Crystal	Symmetry	Theory	Logarithmic mean energy of the phonons that couple in r2SCAN [meV]	London penetration depth without defects in r2SCAN [nm]	Coherence length without defects in r2SCAN [nm]	Spread of the superconducting gap over the Fermi surface in r2SCAN [%]	Product of λ and the phonons' mean square energy in r2SCAN [meV²]
ScNiIn	P-62m, No. 189	r²SCAN	13.7	67	91	45	197